| Compound | Method | Remark | Result |
|---|---|---|---|
| inverse perovskite Ti₃AlN(100) deposited on cubic titanium nitride (100) | r2SCAN+rVV10 | - | work per unit area to separate the interface into two free surfaces 4.06 J m⁻²; shortest interatomic distance across the interface 2.01 Å; contact potential difference Φ(Ti₃AlN) − Φ(TiN) 1.06 eV |
| magnesium silicon nitride (100) covered by rhodium(001) | r2SCAN+rVV10 | this method failed its lab check | reversible work per unit area to separate the interface into two free surfaces 2.86 J m⁻²; work of adhesion (lesser of the work of separation and twice the metal surface energy) 2.86 J m⁻²; contact angle 94 degrees |